{"compound": "Sr4AlMoO8", "space_group": "Cmmm", "method": "r²SCAN+U", "total magnetic moment per atom [μ_B/atom]": 0.00}
{"compound": "LiEuVF6", "space_group": "C2/c", "method": "r²SCAN+U", "total magnetic moment per atom [μ_B/atom]": 1.00}
{"compound": "Mn2NbSi", "space_group": "Fm-3m", "method": "r2SCAN", "total magnetic moment per atom [μ_B/atom]": 1.30}
{"compound": "InGaTe", "space_group": "Imma", "method": "r2SCAN", "total magnetic moment per atom [μ_B/atom]": 0.00}